Calculated properties

formula, symmetry, system, method, result
monoclinic BaCa(HPO₄)₂, "P2₁/c, no. 14", -, DFT (r2SCAN), average Bader volume per Ba atom 24.3 Å^3; average Bader volume per Ca atom 11.8 Å^3; average Bader volume per H atom 1.2 Å^3; average Bader volume per P atom 2.8 Å^3; average Bader volume per O atom 15.5 Å^3
tetragonal La₂Pt₄Ge₃As, "P4̄m2, no. 115", -, DFT (r2SCAN), 5d orbital population per La atom (occupied states) 2.1; centre of gravity of the occupied La 5d states with respect to the Fermi energy -2.91 eV; 4f orbital population per La atom (occupied states) 0.2; centre of gravity of the occupied La 4f states with respect to the Fermi energy -2.18 eV; 5d orbital population per Pt atom (occupied states) 8.9; centre of gravity of the occupied Pt 5d states with respect to the Fermi energy -3.87 eV
cubic Ba₂YHfO₆, "Fm3̄m, no. 225", -, hybrid DFT (HSE06), calculated energy gap for one spin direction 6.31 eV
CuHPO4, R-3, -, DFT (r2SCAN), me* in the ab plane 36 m0; electron m* (∥ c) 5.9 m0
monoclinic Ti(PO₄)F, "C2/c, no. 15", at 300 kelvin, DFT (r2SCAN), phononic part of the thermal conductivity 7.3 W/m·K; lattice thermal conductivity without isotope scattering 7.3 W/m·K; κL at 100 nm grain size 5.5 W/m·K; lattice thermal diffusivity (D_lat) 3.1 mm²/s; CV per unit volume 2.32 MJ/(m³ K); heat-capacity-weighted anharmonic phonon linewidth as a percentage of frequency 1.9
orthorhombic Ca₅Si₄B₃₀, "Pmma, no. 51", -, DFT (r2SCAN), average volume per atom 11.2 Å³/atom
Ca2Pd2ZnAl, Ibam, -, DFT (r2SCAN), bulk modulus B0 57 GPa
monoclinic trititanium pentaoxide, "C2/m, no. 12", "(001) slab, O-terminated, with Ti beneath", r2SCAN+U, outward displacement of the outermost O atoms relative to the slab centre -0.05 Å